Simulation summary

| Crystal | Symmetry | Theory | Result |
|---|---|---|---|
| Pd2Si | Pnma | DFT (r2SCAN) | reflectivity at 450 nm 50 %; reflectivity at 550 nm 54 %; reflectivity at 633 nm 54 %; reflectivity at 650 nm 54 % |
| Ag2CdO4 | I41/amd | r2SCAN shifted to the HSE06 gap | refractive index in the long-wavelength limit 2.49; clamped-ion dielectric permittivity ε(∞) 6.20; refractive index n (λ = 589 nm) 2.82; optical anisotropy Δn in the long-wavelength limit 0.754; 589 nm birefringence 0.892; threshold energy for direct absorption of 1 per micrometer 2.36 eV |